Calculated properties

chalcopyrite copper indium selenide (I4̄2d, tetragonal), Cuᵢ defect; r²SCAN with HSE06 band edges; trap level Et − Ev (+/0): 0.75 eV; trap depth Ec − Et (+/0): 0.01 eV
ordered GeSe₀.₈₇₅S₀.₁₂₅ (P1̄, triclinic), N_S defect; hybrid DFT (HSE06) (remark: further charges may be stable); trap level Et − Ev (0/-): 0.18 eV; trap depth Ec − Et (0/-): 1.24 eV
Ba₂Zr₇O₁₆ (R3̄, rhombohedral), Zrᵢ defect; hybrid DFT (HSE06) (remark: further charges may be stable); trap level Et − Ev (4+/3+): 3.76 eV; trap depth Ec − Et (4+/3+): 1.66 eV; trap level Et − Ev (3+/2+): 4.39 eV; trap depth Ec − Et (3+/2+): 1.04 eV; trap level Et − Ev (2+/+): 4.52 eV; trap depth Ec − Et (2+/+): 0.90 eV
ordered Hf₀.₅Zr₀.₅O₂ (Pc, monoclinic), Ti_Hf defect, an ordered alloy; hybrid DFT (HSE06); trap level Et − Ev (+/0): 0.53 eV; trap depth Ec − Et (+/0): 5.05 eV; trap level Et − Ev (0/-): 3.70 eV; trap depth Ec − Et (0/-): 1.88 eV; trap level Et − Ev (-/2-): 5.09 eV; trap depth Ec − Et (-/2-): 0.50 eV
K₂Ag₄S₃ (C2/m, monoclinic), V_S defect, site 4i at 0.03 0 0.78; hybrid DFT (HSE06) (remark: further charges may be stable); trap level Et − Ev (2+/0): 0.43 eV; trap depth Ec − Et (2+/0): 0.45 eV
ZnInGaO₄ (IGZO) (R3m, rhombohedral), As_O defect, site 3a at 0 0 0.36; DD-RSH-CAM (remark: further charges may be stable); trap level Et − Ev (0/-): 3.48 eV; trap depth Ec − Et (0/-): 0.99 eV
tetragonal silver indium disulfide, Hᵢ defect; hybrid DFT (HSE06); trap level Et − Ev (+/0): 1.51 eV; trap depth Ec − Et (+/0): 0.02 eV
X1 phase yttrium oxyorthosilicate, P_Si defect; r²SCAN with HSE06 band edges (remark: further charges may be stable); trap level Et − Ev (+/-): 5.06 eV; trap depth Ec − Et (+/-): 1.46 eV
amorphous Ta2O5, Zr on Ta's site, mean over sites; hybrid DFT (HSE06) (remark: this method failed its lab check; a learned potential made the glass); trap level Et − Ev (0/-): 0.98 eV; trap depth Ec − Et (0/-): 3.91 eV
YInF₆ (Fm3̄m, cubic), Sn_In defect; r²SCAN with HSE06 band edges; trap level Et − Ev (+/-): 6.23 eV; trap depth Ec − Et (+/-): 2.06 eV
Cd4TeSeS2 (I-42m), interstitial H; hybrid DFT (HSE06); trap level Et − Ev (+/0): 1.57 eV; trap depth Ec − Et (+/0): 0.02 eV
α-Al2O3 (R-3c), C on Al's site next to interstitial H; hybrid DFT (HSE06) (remark: C_Al–H_i(-2) has rearranged away from the named sites; the host may rearrange around C_Al–H_i(-3)); trap level Et − Ev (2-/3-): 6.51 eV; trap depth Ec − Et (2-/3-): 1.59 eV